| Crystal | Symmetry | Functional | Remark | Magnetic moment [μB/formula unit] |
|---|---|---|---|---|
| Au₂Pd₆Fe | C2/m | r2SCAN meta-GGA | - | 5.0 |
| CdCrO₄ (cadmium(II) chromate) | Pmn2₁ | r2SCAN+rVV10 | - | 0.00 |
| Rb2CuMoSe4 | Fddd | r2SCAN+rVV10 | - | 0.00 |
| Rh₂CoSe₄ | C2/m | r2SCAN meta-GGA | - | 0.00 |
| Ho₃Ge₂Si₃ | P6̄2c | r2SCAN meta-GGA | 4f moments left out | 0.00 |
| Cr3Ge | Fm-3m | DFT-LDA | - | 0.00 |
| RuMn₂C₆As₆ | P3̄1m | WC | another spin order may be lower | 10.00 |
| PbCaTe₂ | R3̄m | r2SCAN+rVV10 | - | 0.00 |
| CoFeSi₂ | P2₁ | revTPSS | - | 1.02 |
| Mn3Cr9S16 | R3m | r2SCAN meta-GGA | - | 33.00 |
| IrKTe₂ | P3̄m1 | r2SCAN meta-GGA | - | 0.00 |
| AlPtHf | P6̄2m | r2SCAN meta-GGA | - | 0.00 |
| Ru₉Ta₅Ti₄ | P3̄m1 | DFT (PBE) | - | 0.00 |
| wurtz-stannite CdAg₂SiS₄ | - | r2SCAN meta-GGA | - | 0.00 |
| Ni₆YCeB₄ | P6/mmm | DFT (PBEsol) | another spin order may be lower | 0.73 |
| Al₂FeMn | Pmmm | r2SCAN meta-GGA | - | 0.00 |
| CrGaIn₂O₆ | R3 | r2SCAN+U | - | 3.0 |
| Tc₂Nb₂Ba₃O₁₂ | Amm2 | r2SCAN meta-GGA | - | 0.00 |
| LaZrGe | I4/mmm | r2SCAN+rVV10 | - | 1.6 |
| Mn₃CuN₄ | I4/mmm | r2SCAN meta-GGA | - | 0.00 |
| OsNiTa | P2₁/m | r2SCAN meta-GGA | - | 0.00 |
| Cu₂NiRh | Pmm2 | DFT (PBEsol) | another spin order may be lower | 0.74 |
| Cu₃BaSe₃ | Pm3̄n | r2SCAN+rVV10 | - | 0.00 |
| CsGdPt6Be2 | P6/mmm | r2SCAN meta-GGA | - | 7.06 |